First-principles data

- Li3Sc2PuSe6 (space group C2/m): r²SCAN mean Bader basin volume (Li) 4.0 Å³, mean Bader basin volume (Sc) 10.9 Å³, mean Bader basin volume (Pu) 20.7 Å³, mean Bader basin volume (Se) 34.7 Å³
- Co2NiSi (space group Fm-3m): r²SCAN density 8.01 g/cm³
- Zr2N2Te (space group C2/c): HSE06 calculated least direct gap 1.63 eV, calculated band gap with spin-orbit coupling 1.46 eV
- VCsAt₃ (space group P6₃/mmc): r²SCAN+rVV10 shifted to the HSE06 gap refractive index at long wavelengths 2.06, electronic permittivity 4.26, refractive index at 589 nm 2.13, birefringence at long wavelengths 0.026, birefringence at 589 nm 0.031, Abbe number 21
- Co2Zn2B (space group P4/mbm): r²SCAN volume 11.0 Å³ per atom
- Ga₂PdCaGe (space group I4mm): RPA@r²SCAN formation energy -0.60 eV per atom
- IrNiBiO₆ (space group P4₂nm): r²SCAN+U elastic constant (C11) 203 GPa, elastic constant (C12) 148 GPa, elastic constant (C13) 124 GPa, elastic constant (C33) 384 GPa, elastic constant (C44) 82.6 GPa, elastic constant (C66) 159 GPa
- Pd₃P contact on Si (111): r²SCAN interface energy -0.05 J/m²
- tetragonal ZnNi: r²SCAN+SOC (remark: The undoped crystal's own electrons and holes change the coefficient by 10 μV/K or more up to 10²¹ per cm³ at 300 K, up to 10²¹ at 600 K and up to 10²¹ at 900 K, and the second set's often at heavier doping and lower temperature too. Those values, of which some even have their sign reversed, hang on the overlap, and on giving electrons and holes the same relaxation time) undoped conductivity over relaxation time (300 K) 860 ×10¹⁸ per Ω m s, undoped conductivity over relaxation time (600 K) 860 ×10¹⁸ per Ω m s, undoped conductivity over relaxation time (900 K) 860 ×10¹⁸ per Ω m s
- CaWO₄ (001) with a LiCl (100) overlayer: r²SCAN+rVV10 with HSE06 band edges valence offset (film less substrate) 0.600 eV, conduction offset (film less substrate) 2.91 eV
- CrNi4Zn3 (space group P4/mmm): r²SCAN formation energy -0.18 eV per atom
- BaLaAgTe3 (space group Cmcm): r²SCAN+rVV10, harmonic lowest optical phonon at Γ (negative if imaginary) by r2SCAN 30 cm⁻¹, highest phonon at Γ without the LO shift by r2SCAN 144 cm⁻¹, lowest phonon among the waves that double the cell (negative if imaginary) by r2SCAN -4 cm⁻¹, top of the phonon spectrum by r2SCAN 163 cm⁻¹
- CoFeNb₄ (space group I422): r²SCAN shear modulus 53.1 GPa, Young's modulus 145 GPa, Poisson ratio 0.37, density 8.55 g/cm³, hydrostatic bulk modulus 180 GPa, universal anisotropy index 0.17
- AgCuCa₄N₂ (space group Amm2): r²SCAN elastic constant (C44) 31.1 GPa, elastic constant (C55) 29.2 GPa, elastic constant (C66) 32.2 GPa
- MnW₈ (space group I4/mmm): r²SCAN elastic constant (C11) 455 GPa, elastic constant (C12) 190 GPa, elastic constant (C13) 194 GPa, elastic constant (C33) 480 GPa, elastic constant (C44) 130 GPa, elastic constant (C66) 128 GPa
- α-mercuric sulfide, Si replacing Hg, 1 of 12 replaced: LAK (remark: doubtful: it includes the strain energy of another functional's geometry) substitution energy 1.74 eV
- Nb₂CTeS (space group P3m1): r²SCAN plasma energy 1.9 eV, root mean square Fermi speed 0.31 ×10⁶ m/s, states of both spins at Fermi level 0.27 per eV per atom, electron phonon coupling lambda 0.47, transport electron phonon coupling 0.50, phonon energy below which half of the transport coupling lies 18 meV
- TiHfCAs (space group P6₃mc): r²SCAN states at the Fermi level per eV per atom of its element (Hf 5d) 0.76, states at the Fermi level per eV per atom of its element (Ti 3d) 1.18, states at the Fermi level per eV per atom of its element (C 2p) 0.12, states at the Fermi level per eV per atom of its element (As 4s) 0.012, states at the Fermi level per eV per atom of its element (As 4p) 0.33
- B19′ TiNi: HISS density of states within about 0.2 eV of the Fermi level 0.238 states/eV per atom, mean Fermi velocity 4.553 10⁵ m/s
- BiHfTe (space group R3̄m), nanosheet, 2-layer stack: r²SCAN+D3(BJ) cleavage energy 0.41 J/m²
- Sn₃GeO₈ (space group Immm), Sn vacancy, 4f site at (0.25, 0.5, 0): r²SCAN with HSE06 band edges transition level above valence band (0/-1) 1.85 eV, transition level below conduction band (0/-1) 1.02 eV
- GaRuF6 (space group R-3), at 300 K: r²SCAN lattice thermal conductivity within one 100 nm grain (a) 7.8 W/(m K), lattice thermal conductivity within one 100 nm grain (b) 7.8 W/(m K), lattice thermal conductivity within one 100 nm grain (c) 11 W/(m K)
- SnBeLi₂Se₄ (space group I4̄), at 1 gigapascals: DD-r²SCANH calculated band gap 3.32 eV
- Mg₃TeSe₂ (space group Cc): r²SCAN+rVV10 rms displacement at 298 K (Se, a) 0.118 Å, rms displacement at 298 K (Se, b) 0.117 Å, rms displacement at 298 K (Se, c) 0.121 Å